DFT results

- YNiP₂ (yttrium nickel phosphide) in I4̄m2: r2SCAN energy above the convex hull 34 meV per atom, cohesive energy per atom 5.04 eV per atom, Fermi-level density of states 0.31 per eV per atom, Sommerfeld parameter γ from the bare DOS at EF 2.92 mJ/(mol K²), density ρ 5.25 g/cc
- CuRh(SO₄)₂ in C2/m: r2SCAN energy above the convex hull 40 meV per atom, cohesive energy per atom 4.30 eV per atom, Fermi-level density of states 0.09 per eV per atom, Sommerfeld parameter γ from the bare DOS at EF 2.4 mJ/(mol K²), density ρ 4.31 g/cc
- intermetallic Mg₆ZnSn in Amm2: r2SCAN energy above the convex hull 106 meV per atom, cohesive energy per atom 1.90 eV per atom, Fermi-level density of states 0.36 per eV per atom, Sommerfeld parameter γ from the bare DOS at EF 6.80 mJ/(mol K²), density ρ 3.21 g/cc, formation energy with SOC -0.022 eV per atom
- intermetallic NiPtAl₂ in Fm3̄m: r2SCAN energy above the convex hull 40 meV per atom, cohesive energy per atom 5.23 eV per atom, Fermi-level density of states 0.37 per eV per atom, Sommerfeld parameter γ from the bare DOS at EF 3.44 mJ/(mol K²), density ρ 9.71 g/cc, formation energy with SOC -0.842 eV per atom